Simulation summary

- ScHfNiSi2 in C2/m: r²SCAN calculated E_gap with SO coupling 0.00 eV
- Cs₂Cu₃HgF₁₂ in C2/m, monoclinic: r²SCAN calculated E_gap with SO coupling 0.00 eV